LiOH (lithium hydroxide) (P2_13) by BSE on r2SCAN => O K-edge XLD 0.000 Mb, Bethe-Salpeter exciton binding energy Eb of the first O 1s absorption peak 2.5 eV